* YNi6Ge4 (yttrium nickel germanide) (P-6m2): r2SCAN average vacancy-set energy 1.14 eV
* intermetallic LiZr2Zn3 (P4332): r2SCAN average vacancy-set energy 1.74 eV
* Nb3Ni2Si (Imma): r2SCAN average vacancy-set energy 2.09 eV
* intermetallic CeCu3Al2 (Cmmm): r2SCAN average vacancy-set energy 1.57 eV
* Ti2TaSi2 (titanium tantalum silicide) (P4/mbm): r2SCAN average vacancy-set energy 3.02 eV
* Cs2Ba4CuZn4Ge5Si24 (I-4): r2SCAN average vacancy-set energy 1.96 eV